First-principles data

When CrSnF4 in I41md, no. 109 is calculated with r2SCAN + SOC, the orbital moments (spins along c, Cr) is -0.029 μB. We ran r2SCAN + SOC on TiMnGa2 in P4/mmm, no. 123 and found that its orbital moments (spins along c, Ti) is -0.002 μB and its orbital moments (spins along a, Ti) is -0.005 μB. We ran r2SCAN + SOC on TaCo4Zn3 in I4/mmm, no. 139 and found that its orbital moments (spins along [1 −1 0], Co) is 0.064 μB and its orbital moments (spins along c, Co) is 0.056 μB. We ran r2SCAN + SOC on full-Heusler Rh2MnSn and found that its orbital moments (spins along a, Rh) is 0.018 μB and its orbital moments (spins along a, Mn) is 0.016 μB. We ran r2SCAN + SOC on CuCrV4O12 in C2, no. 5 and found that its orbital moments (spins along b, Cu) is 0.003 μB and its orbital moments (spins along b, Cr) is -0.030 μB. When MnPO4 in P-1, no. 2 is calculated with r2SCAN + SOC, the orbital moments (spins along [1 0.68 −0.28], Mn) is -0.026 μB. We ran r2SCAN + SOC on MnRhAu2 in P4/mmm, no. 123 and found that its orbital moments (spins along a, Rh) is -0.010 μB. When CoMnSe4 in P2/m, no. 10 is calculated with r2SCAN + SOC, the orbital moments (spins along b, Co) is 0.022 μB and the orbital moments (spins along [−0.04 0 1], Co) is 0.015 μB. We ran r2SCAN + SOC on BaLaCo4P4 in P4/mmm, no. 123 and found that its orbital moments (spins along a, La) is -0.001 μB. We ran r2SCAN + SOC on NiPd6Pt2 in C2/m, no. 12 and found that its orbital moments (spins along b, Ni) is 0.059 μB. When V2CoGa in P4/mmm, no. 123 is calculated with r2SCAN + SOC, the orbital moments (spins along c, Co) is 0.064 μB and the orbital moments (spins along a, Co) is 0.056 μB. When HfTi4In5 in P4/mmm, no. 123 is calculated with r2SCAN + SOC, the orbital moments (spins along a, Hf) is -0.002 μB. When Hf2MnCu in P4/mmm is calculated with r2SCAN + SOC, the orbital moments (spins along c, Mn) is -0.055 μB, the orbital moments (spins along a, Mn) is -0.027 μB and the orbital moments (spins along a, Cu) is 0.010 μB. We ran r2SCAN + SOC on Cr2CoRh9 in P4/mmm, no. 123 and found that its orbital moments (spins along c, Co) is 0.088 μB and its orbital moments (spins along a, Co) is 0.089 μB. When Ca2AgCoN2 in Pmmm, no. 47 is calculated with r2SCAN + SOC, the orbital moments (spins along b, Co) is 0.066 μB and the orbital moments (spins along c, Co) is 0.058 μB. We ran r2SCAN + SOC on MnNiCuAl in F-43m, no. 216 and found that its orbital moments (spins along a, Mn) is 0.008 μB, its orbital moments (spins along a, Ni) is 0.024 μB and its orbital moments (spins along a, Cu) is 0.005 μB.